Task: estimate the r2SCAN result for SrLuNiH$_{5}$ (space group P2$_{1}$/m).
Answer: cell volume (Z = 2) 172.3 Å³

Q: What does r2SCAN+rVV10 give for AgPtAsS$_{2}$ (space group Cmc2$_{1}$)?
A: The unit cell volume (20 atoms) is 382.8 Å³ and the volume per atom is 19.14 Å³.

Q: What does HISS give for SrPdP (space group P-6m2)?
A: The unit cell volume is 65.69 Å³, the number of formula units Z is 1 and the volume per atom is 21.90 Å³.

Q: What does PBEsol give for PNO (space group I2$_{1}$2$_{1}$2$_{1}$)?
A: The cell volume V (Z = 4) is 151.3 Å³.

Q: What does r2SCAN+D3(BJ)-ATM give for Ba$_{2}$BiTaO$_{6}$ (space group R$\bar{3}$)?
A: The unit cell volume (hexagonal axes) is 470.1 Å³ and the number of atoms in the cell is 30.

Task: estimate the r2SCAN result for CoP$_{2}$ (space group P2$_{1}$/c).
Answer: volume of the unit cell (12 atoms) 155.2 Å³

Task: estimate the r2SCAN+rVV10 result for Ba$_{2}$In$_{2}$Bi$_{5}$ (space group P4/mmm).
Answer: cell volume (9 atoms) 302.2 Å³

Q: What does PBEsol give for Hf$_{2}$TiN$_{3}$ (space group P$\bar{3}$m1)?
A: The volume of the unit cell (6 atoms) is 64.17 Å³ and the volume per atom is 10.70 Å³.

Task: estimate the optB88-vdW result for YMn2O6 (space group P-31m, trigonal).
Answer: cell volume V 101.8 Å³ and number of atoms in the cell 9

Task: estimate the HSE03 result for ZrNi$_{2}$Hg$_{3}$ (space group P6/mmm).
Answer: conventional cell volume 110.6 Å³ and number of formula units Z 1

Q: What does PBE give for δ-MoN (space group P6$_{3}$mc)?
A: The unit-cell volume is 161.9 Å³, the number of atoms in the cell is 16 and the volume per atom is 10.12 Å³.

Task: estimate the rSCAN result for NaMg$_{2}$AlS$_{4}$ (space group I$\bar{4}$2m).
Answer: cell volume V (Z = 2) 362.0 Å³

Task: estimate the r2SCAN result for Y$_{10}$Ge$_{6}$C (space group P$\bar{3}$1m).
Answer: unit-cell volume (17 atoms) 405.1 Å³ and volume per atom 23.83 Å³

Q: What does r2SCAN give for SrVSbO$_{6}$ (space group P1)?
A: The unit-cell volume is 125.2 Å³, the number of atoms in the cell is 9 and the volume per atom is 13.91 Å³.

Task: estimate the r2SCAN+rVV10 result for Ir$_{3}$GeTe (space group P4/nmm).
Answer: conventional cell volume (10 atoms) 190.4 Å³

Q: What does r2SCAN give for defect chalcopyrite ZnGa$_{2}$Te$_{4}$?
A: The cell volume V (Z = 2) is 430.6 Å³.

Q: What does r2SCAN give for Rb$_{2}$MgO$_{2}$ (space group Ibam)?
A: The unit cell volume is 379.0 Å³, the number of formula units Z is 4 and the volume per atom is 18.95 Å³.

Task: estimate the r2SCAN result for Co3NiAl4 (space group Im-3m).
Answer: unit cell volume (Z = 2) 184.0 Å³ and volume per atom 11.50 Å³

Q: What does r2SCAN+SOC give for SnSi$_{4}$Ge$_{4}$C (space group Cm)?
A: The volume of the conventional unit cell is 398.4 Å³ and the number of atoms in the cell is 20.

Task: estimate the revTPSS result for Re$_{4}$Si$_{7}$ (space group Cm).
Answer: conventional cell volume 594.0 Å³ and number of atoms in the cell 44

Task: estimate the SevenNet-l3i5 (machine-learned potential) result for Lu$_{2}$BiTe (space group R$\bar{3}$m).
Answer: conventional cell volume (hexagonal axes) 352.6 Å³ and number of formula units Z 3

Q: What does r2SCAN+SOC give for SrAg3 (space group R-3m)?
A: The volume of the unit cell (hexagonal axes, 12 atoms) is 300.4 Å³.

Task: estimate the r2SCAN result for Hf3Ta4TiSi4 (space group Amm2).
Answer: cell volume V 402.5 Å³ and number of formula units Z 2

Q: What does r2SCAN give for Ti4Re3Al (space group Pmmm)?
A: The unit cell volume is 121.4 Å³ and the number of formula units Z is 1.

Q: What does PET-OMat-S (machine-learned potential) give for Sr$_{3}$CaRu$_{4}$P$_{4}$ (space group I4mm)?
A: The unit-cell volume is 570.7 Å³ and the number of formula units Z is 2.

Task: estimate the HSEsol result for K2NiF4-type Cs2CdCl4 (space group I4/mmm).
Answer: volume of the conventional unit cell (Z = 2) 457.8 Å³

Q: What does OFR2 give for ZrAg2Ga (space group I4/mmm)?
A: The cell volume V is 141.2 Å³ and the number of formula units Z is 2.

Q: What does r2SCAN+rVV10 give for BaTl$_{2}$Se$_{2}$O$_{8}$ (space group R$\bar{3}$m)?
A: The volume of the conventional unit cell (hexagonal axes, 39 atoms) is 644.7 Å³ and the volume per atom is 16.53 Å³.

Task: estimate the r2SCAN+U result for NdNiO3 (space group Pnma).
Answer: cell volume 223.0 Å³ and number of formula units Z 4

Task: estimate the PBEsol result for MnFeZrGe2 (space group I-4m2).
Answer: unit cell volume (10 atoms) 147.7 Å³

Task: estimate the rVV10 result for Sn$_{2}$VMo$_{2}$Se$_{10}$ (space group P$\bar{3}$m1).
Answer: unit cell volume 352.9 Å³ and number of atoms in the cell 15

Task: estimate the r2SCAN+rVV10 result for KPdBr$_{4}$F (space group P4/mcc).
Answer: conventional cell volume 378.8 Å³ and number of formula units Z 2